r²SCAN with hybrid band edges gives amorphous Nb0.8Y0.2O2.3 on monolayer WSe2 (remark: a learned potential made the glass; this method failed its lab check) a hole injection barrier of 3.588 eV. r²SCAN with HSE06 band edges gives the interface between crystalline Ag and amorphous HfO₂, with 7 interfacial O atoms per nm² (remark: a learned potential made the glass; doubtful) a p-type Schottky barrier height of 1.60 eV. r²SCAN with HSE06 band edges predicts that the interface between crystalline Zr₃TiC₄ and amorphous Al₂O₃, with 7 interfacial O atoms per nm² (remark: a learned potential made the glass; doubtful) has a p-type Schottky barrier height of 3.815 eV. r²SCAN with hybrid band edges predicts that the amorphous Ga₀.₉Ca₀.₁O₁.₄₅/GaN heterojunction (remark: a learned potential made the glass) has a hole injection barrier of 1.304 eV. r²SCAN with hybrid band edges gives the amorphous B₀.₈Sr₀.₂O₁.₄/4H-SiC heterojunction (remark: a learned potential made the glass) a hole injection barrier of 3.13 eV. r²SCAN+rVV10 with HSE06 band edges gives Pnma NiSi(001) on Pbcn BiVO4(010) (remark: this method failed a lab check: a barrier's change between two metals on one substrate) a p-type Schottky barrier height of 3.03 eV. r²SCAN+rVV10 with HSE06 band edges predicts that the tetragonal Fe₂B(001)/orthorhombic BiVO₄(010) interface (remark: this method failed a lab check: a barrier's change between two metals on one substrate) has a p-type Schottky barrier height of 2.88 eV. r²SCAN with HSE06 band edges gives the interface between W₃Au and amorphous Al₂O₃ (remark: a learned potential made the glass; doubtful) a p-type Schottky barrier height of 3.904 eV. r²SCAN with HSE06 band edges predicts that crystalline TaWC2 on amorphous ZrO2 with 7 O/nm² between them (remark: a learned potential made the glass; doubtful) has a p-type Schottky barrier height of 3.844 eV. r²SCAN with HSE06 band edges predicts that the interface between crystalline Zr₃NbC₄ and amorphous Al₂O₃, with 4.5 interfacial O atoms per nm² (remark: a learned potential made the glass; doubtful) has a p-type Schottky barrier height of 4.532 eV. r²SCAN+rVV10 with HSE06 band edges gives monolayer BiOBr on Ir(111) (remark: this method failed a lab check: a barrier's change between two contacts, against spectra) a p-type Schottky barrier height of 3.065 eV. r²SCAN+rVV10 with HSE06 band edges predicts that the cubic Au(100)/monoclinic Bi₂In₄S₉(100) interface (remark: this method failed a lab check: a barrier's change between two metals on one substrate) has a p-type Schottky barrier height of 1.83 eV.